Q: What does DFT (PBEsol) give for AgTaO$_{3}$ (silver tantalate) [R-3c]?
A: The conventional cell volume (hexagonal axes) is 358.6 Å³ and the number of atoms in the cell is 30.

Task: estimate the r2SCAN+rVV10 result for Sr$_{3}$CdBr$_{8}$ [C222].
Answer: volume of the conventional unit cell 900.0 Å³, number of atoms in the cell 24 and volume per atom 37.50 Å³

Task: estimate the DFT (r2SCAN) result for Cd3Sc3As3SeS2 [Cm].
Answer: conventional cell volume 657.8 Å³, number of atoms in the cell 24 and volume per atom 27.41 Å³

Q: What does rSCAN give for CsCaAs [P4/nmm]?
A: The volume of the conventional unit cell (6 atoms) is 223.7 Å³ and the volume per atom is 37.28 Å³.

Task: estimate the vdW-DF-cx result for Ti$_{4}$NbTe$_{4}$ [I4/m].
Answer: cell volume V 377.5 Å³ and number of atoms in the cell 18

Task: estimate the DFT (PBEsol) result for La$_{2}$PuB$_{6}$C$_{3}$ [R-3m] (remark: not the ground state).
Answer: unit cell volume (hexagonal axes, 36 atoms) 437.6 Å³

Q: What does r2SCAN+rVV10 give for CsTa16Si4Te16 [P422]?
A: The unit cell volume is 1047 Å³, the number of formula units Z is 1 and the volume per atom is 28.30 Å³.

Q: What does DFT (r2SCAN) give for YMgGa4 [Immm]?
A: The unit cell volume (12 atoms) is 229.1 Å³.

Task: estimate the DFT (PBEsol) result for Pb$_{2}$ZrHfO$_{6}$ [I4/m].
Answer: volume of the conventional unit cell 275.7 Å³, number of atoms in the cell 20 and volume per atom 13.79 Å³

Task: estimate the revPBE result for BaHgS$_{2}$ [Pmc2$_{1}$].
Answer: unit cell volume 481.9 Å³, number of atoms in the cell 16 and volume per atom 30.12 Å³

Q: What does DFT (r2SCAN) give for Au$_{5}$Ag$_{4}$Zn$_{4}$ [I4/m]?
A: The unit-cell volume is 425.7 Å³ and the number of atoms in the cell is 26.

Task: estimate the DFT (PBEsol) result for Co$_{3}$Pt$_{2}$Cu$_{7}$ [P2/m].
Answer: conventional cell volume 141.8 Å³, number of atoms in the cell 12 and volume per atom 11.82 Å³

Task: estimate the DFT (PBEsol) result for fcc titanium.
Answer: volume of the conventional unit cell (4 atoms) 66.69 Å³

Task: estimate the MS1 result for zincblende lead monosulfide.
Answer: unit cell volume (Z = 4) 289.9 Å³ and volume per atom 36.24 Å³

Task: estimate the r2SCAN+SOC result for Tl2SCl4IBr [I4mm].
Answer: conventional cell volume 520.8 Å³ and number of atoms in the cell 18

Q: What does r2SCAN+D3(BJ) give for NbW$_{3}$Se$_{7}$Te [P3m1]?
A: The unit-cell volume (12 atoms) is 257.4 Å³.

Task: estimate the DFT (PBEsol) result for Cu$_{3}$TaTe$_{3}$Se [R3m].
Answer: unit cell volume (hexagonal axes, Z = 3) 586.3 Å³

Task: estimate the DFT (r2SCAN) result for Mg2SnSiP4 [I-4].
Answer: cell volume 365.3 Å³ and number of formula units Z 2

Task: estimate the HSEsol result for Cs$_{2}$BaSnI$_{6}$ [P4/mmm].
Answer: unit cell volume 530.5 Å³ and number of formula units Z 1

Q: What does DFT (PBEsol) give for Sr$_{2}$IrAuIn$_{4}$ [Pm]?
A: The volume of the unit cell (Z = 1) is 193.5 Å³.

Task: estimate the r2SCAN+rVV10 result for Cs$_{2}$TlCu$_{2}$Br$_{7}$ [I4/mmm].
Answer: volume of the unit cell (24 atoms) 722.2 Å³

Task: estimate the DFT (r2SCAN) result for La2MgZrO6 [R-3].
Answer: unit cell volume (hexagonal axes, Z = 3) 395.7 Å³

Q: What does r2SCAN+U give for Ba5V3O13 [P-3]?
A: The unit cell volume (42 atoms) is 735.8 Å³.

Q: What does SCAN+rVV10 give for Ti$_{3}$Os [Immm]?
A: The conventional cell volume (Z = 2) is 124.0 Å³.